DFT results

Task: estimate the DFT-r2SCAN result for Nb$_2$TaC$_3$ (P6$_3$/mmc, hexagonal).
Answer: volume of the conventional unit cell (Z = 6) 405.7 Å³

Q: What does HSE12s+SOC give for GaPd$_6$Ba$_2$As (R$\bar{3}$m, rhombohedral)?
A: The cell volume (hexagonal axes, Z = 3) is 661.6 Å³ and the volume per atom is 22.05 Å³.

Task: estimate the PBE+rVV10L result for niobium phosphide (NbP) (P$\bar{6}$m2, hexagonal).
Answer: unit cell volume (Z = 1) 31.79 Å³

Task: estimate the DFT-r2SCAN result for Ni$_6$ScSi$_4$ (P$\bar{6}$m2, hexagonal).
Answer: volume of the conventional unit cell 132.3 Å³ and number of formula units Z 1

Task: estimate the DFT-r2SCAN result for RbNb4O10 (C2/m).
Answer: cell volume 1112 Å³ and number of atoms in the cell 60

Task: estimate the EAM (force field) result for Co4FePt3 (I4/mmm).
Answer: cell volume V 196.6 Å³ and number of atoms in the cell 16

Q: What does DFT-PBEsol give for Sn$_3$Ca (Pm$\bar{3}$m, cubic)?
A: The volume of the unit cell (Z = 1) is 103.1 Å³.

Task: estimate the DFT-r2SCAN result for SnGeTe$_2$ (Cm, monoclinic).
Answer: volume of the conventional unit cell (8 atoms) 243.4 Å³

Task: estimate the DFT-r2SCAN result for ZnMnSnS4 (Imma).
Answer: volume of the unit cell 573.4 Å³ and number of formula units Z 4

Q: What does DFT-PBEsol give for PtIrRuMo$_3$ (Amm2, orthorhombic)?
A: The unit cell volume (24 atoms) is 350.4 Å³ and the volume per atom is 14.60 Å³.

Q: What does r²SCAN+rVV10 give for PdTaCu$_3$Te$_4$ (P$\bar{4}$3m, cubic)?
A: The volume of the conventional unit cell (Z = 1) is 218.8 Å³ and the volume per atom is 24.31 Å³.

Task: estimate the LAK result for Fe2P-type Pd$_2$Ge.
Answer: unit-cell volume (Z = 3) 144.4 Å³ and volume per atom 16.04 Å³

Q: What does DFT-r2SCAN give for scandium niobate (ScNbO$_4$) (I4$_1$/a, tetragonal)?
A: The cell volume V (24 atoms) is 263.3 Å³.

Q: What does DFT-PBEsol give for BiSbSe$_3$ (Pnma, orthorhombic)?
A: The unit-cell volume is 538.4 Å³ and the number of formula units Z is 4.

Task: estimate the DFT-r2SCAN result for SnPd$_4$Sc (C2/m, monoclinic).
Answer: unit cell volume 198.0 Å³ and number of atoms in the cell 12

Task: estimate the DFT-r2SCAN result for CdIrFe$_3$ (Pmma, orthorhombic).
Answer: conventional cell volume 1146 Å³, number of formula units Z 16 and volume per atom 14.32 Å³